Formula & Theory & Remark & κ_AF(300 K) [W/m·K] & Thermal diffusivity D at T = 300 K [mm²/s] \\
\hline
amorphous Si62Al31B7 oxide & r2SCAN+rVV10 & a learned potential made the glass; this method failed its lab check; its conductivities tend to be low & 0.872 & 0.502 \\
non-crystalline (Ta2O5)0.6(BaO)0.208(GeO2)0.192 & r2SCAN+rVV10 & a learned potential made the glass; this method failed its lab check; its conductivities tend to be low & 0.598 & 0.280 \\
non-crystalline Si0.51Ca0.49O0.989N0.347 & r2SCAN+rVV10 & a learned potential made the glass; this method failed its lab check; its conductivities tend to be low & 0.859 & 0.413 \\
non-crystalline (Ta2O5)0.351(BaO)0.257(TiO2)0.23(WO3)0.162 & r2SCAN+rVV10 & a learned potential made the glass; this method failed its lab check; its conductivities tend to be low & 0.574 & 0.276 \\
non-crystalline Ge7Sb54Te25Se14 & r2SCAN+rVV10 & a learned potential made the glass; this method failed its lab check; its conductivities tend to be low & 0.161 & 0.130 \\
amorphous Sb49Te32S19 & r2SCAN+rVV10 & a learned potential made the glass; this method failed its lab check; its conductivities tend to be low & 0.162 & 0.131 \\
non-crystalline (Al2O3)0.426(SiO2)0.45(Na2O)0.124 & r2SCAN+rVV10 & a learned potential made the glass; this method failed its lab check; its conductivities tend to be low & 1.01 & 0.485 \\
non-crystalline In6Ge46Se48 & r2SCAN+rVV10 & a learned potential made the glass; this method failed its lab check; its conductivities tend to be low & 0.216 & 0.144 \\
amorphous Si21Sb13Te66 & r2SCAN+rVV10 & a learned potential made the glass; this method failed its lab check; its conductivities tend to be low & 0.120 & 0.110 \\
non-crystalline Si0.6Mg0.4O0.625N0.65 & r2SCAN+rVV10 & a learned potential made the glass; this method failed its lab check; its conductivities tend to be low & 1.23 & 0.545 \\
amorphous Zn52Si30W18 oxide & r2SCAN+rVV10 & a learned potential made the glass; this method failed its lab check; its conductivities tend to be low & 0.574 & 0.263 \\
non-crystalline (HfO2)0.68(SiO2)0.32 & r2SCAN+rVV10 & a learned potential made the glass; this method failed its lab check; its conductivities tend to be low & 0.687 & 0.301 \\
non-crystalline (HfO2)0.877(Sc2O3)0.07(MgO)0.053 & r2SCAN+rVV10 & a learned potential made the glass; this method failed its lab check; its conductivities tend to be low & 0.860 & 0.333 \\
non-crystalline Ge39As29Te32 & r2SCAN+rVV10 & a learned potential made the glass; this method failed its lab check; its conductivities tend to be low & 0.173 & 0.124 \\